Simulation summary

Sc6Zn5Ga (Cmmm) by r2SCAN -> Im ε_inter at ħω = 0.5 eV 6.7, Im ε_inter at ħω = 0.75 eV 3.0, Im ε_inter at ħω = 1 eV 5.7, Im ε_inter at ħω = 1.25 eV 16, Im ε_inter at ħω = 1.5 eV 26, Im ε_inter at ħω = 2 eV 19
Zr₂MoGe₂ (P4/mbm, tetragonal) by r2SCAN -> elastic shear modulus 90.4 GPa, E 229 GPa, ν 0.26, mass per unit volume 7.88 g/cm3, bulk modulus 161 GPa, universal elastic anisotropy index 0.65
MgPd (110)/GaSb (110) interface by r2SCAN+rVV10 with HSE06 band edges (remark: this method failed a lab check: a barrier's change between two metals on one substrate) -> φ_Bn 0.445 eV, φ_Bp 0.170 eV
Th₃Rh₇Be₂ (R-3m, rhombohedral) by r2SCAN -> net spin moment 0.00 μB/atom
SrN₂O₆ (100)/cubic ZnS (100) interface by r2SCAN+rVV10 with HSE06 band edges -> valence band offset ΔE_v (positive if lower in ZnS) -3.20 eV, conduction band offset ΔE_c (positive if lower in ZnS) -0.823 eV
MgFeF₄(001) (C2/c, monoclinic), 5.3 Å thick film by PBEsol (remark: doubtful: the gap is so narrow that the bands may be crossed or inverted) -> calculated band gap 0.10 eV
ScTaC₂ (Pmmn, orthorhombic), under uniaxial strain of -3% in the [100] direction by PBEsol -> density of electronic states g(E) within roughly 0.2 eV on either side of the Fermi level 0.153 states/eV per atom, elastic strain energy 14.96 meV atom⁻¹, uniaxial stress σ (positive in tension) -13.88 GPa
UP2S6 (P42/m) by r2SCAN+rVV10 -> V_zz at the P nucleus 0.94 ×10²¹ V/m², asymmetry parameter of the electric field gradient at P 0.11
Sr₂CoReO₆ (R-3, rhombohedral) by HSE06 -> calculated band gap 1.13 eV
C₁₈H₁₄N₄ (P-1, triclinic) by r2SCAN -> electronic band gap at the r2SCAN level without SOC 3.02 eV
Ga3Pu(BO3)4 (C2) by r2SCAN -> cell volume per atom 9.8 Å³/atom
Lu₂SbTe (C2/m, monoclinic) by HISS -> density of electronic states g(E) within roughly 0.4 eV on either side of the Fermi level 0.327 states/eV per atom
Y₅P₄S (I4/m, tetragonal) by r2SCAN -> elastic constant C11 201 GPa, elastic constant C12 44.5 GPa, elastic constant C13 30.6 GPa, elastic constant C33 220 GPa, elastic constant C44 52.1 GPa, elastic constant C66 66.2 GPa
Sc2Ni3Al (P63/mmc) by r2SCAN -> ħω_p 3.38 eV, rms electron group velocity at E_F 3.12 ×10⁵ m/s, ρ_0λ product 14.3 ×10⁻¹⁶ Ω m², minimum unscreened plasma frequency 3.07 eV, maximum plasma energy ħω_p 3.92 eV, ρλ product along the best axis 10.7 ×10⁻¹⁶ Ω m²
NH₄(HBr)Br (Imm2, orthorhombic) by r2SCAN with spin–orbit coupling -> VB spin splitting 20 meV, spin-splitting parameter α of the valence band 0.14 eV Å, conduction-electron spin splitting 0.00 meV
Ba2TiS4 (P21/m), S vacancy, site 4f at -0.01 0.01 0.72 by DD-RSH-CAM (remark: further charges may be stable) -> (2+/1+) double donor level above the valence band 1.71 eV, (2+/1+) double donor level below the conduction band 2.29 eV, (1+/0) donor level above the valence band 3.14 eV, (1+/0) donor level below the conduction band 0.87 eV
CaCu₂F₈(101) (I422, tetragonal), terminated by F over F by r2SCAN -> γ_surf 0.30 J/m²
Y₃Mg₂RhIr₂In (Amm2, orthorhombic) by r2SCAN -> bulk modulus K 101 GPa
Ca3Au4Al7 (C2/m) by r2SCAN -> first-neighbor distance r(Au–Al) 2.60 Å, first-neighbor distance r(Ca–Au) 3.07 Å
tetragonal Mo₂N, N 1s photoelectron line, reference: TiN, in space group 225 by r2SCAN -> binding energy relative to the Fermi level 398.02 eV, chemical shift of the core level 0.85 eV, initial-state BE shift 0.93 eV, final-state contribution to the CLS -0.08 eV
CrPd₆Al (Cmmm, orthorhombic) by r2SCAN -> ħω_p 3.24 eV, rms electron group velocity at E_F 2.98 ×10⁵ m/s, ρ_0λ product 16.0 ×10⁻¹⁶ Ω m², minimum unscreened plasma frequency 2.62 eV, maximum plasma energy ħω_p 3.95 eV, ρλ product along the best axis 11.2 ×10⁻¹⁶ Ω m²
Sc₃Ni₈In (R3m, rhombohedral) by r2SCAN -> bare intraband plasma frequency ħω_p 2.92 eV, minimum unscreened plasma energy over polarizations 2.66 eV, first (lowest) plasmon energy 11.80 eV, quasi-static Q_LSPR (−ε_1/ε_2) at 633 nm 0.44, solar absorptance at zero transmittance 37 %, daylight transmission at 10 nm thickness 25 %
orthorhombic LaScO₃, antisite Sc on the La sublattice (Sc(La)) by HSE06 -> (2+/0) transition level above the valence band 0.63 eV, (2+/0) transition level below the conduction band 5.21 eV, (0/1-) acceptor level above the valence band 5.41 eV, (0/1-) acceptor level below the conduction band 0.43 eV
BaTiPdAs2 (I-4m2) by r2SCAN -> Ba 5p orbital occupancy per atom 6.0, normalized first moment of the occupied Ba 5p projected density of states about the VBM -14.28 eV, Ti 3d orbital occupancy per atom 2.8, normalized first moment of the occupied Ti 3d projected density of states about the VBM -2.22 eV, Pd 4d orbital occupancy per atom 9.3, normalized first moment of the occupied Pd 4d projected density of states about the VBM -3.42 eV